Computed values

compound, symmetry, theory, result
LiAsSe2, P4/mmm, PBE+D2, cell volume V 77.55 Å³; number of atoms in the cell 4
orthorhombic Au2 Ba1 Ge1 S4, "I222, no. 23", r2SCAN+rVV10, cell volume V 394.2 Å³; number of formula units Z 2; volume per atom 24.64 Å³
MoPd, Pmma, rMS-RPBEl, cell volume V 59.61 Å³; number of atoms in the cell 4
NiAs-type CuSn, "P6_3/mmc, no. 194", GGA-PBEsol, cell volume V (4 atoms) 73.30 Å³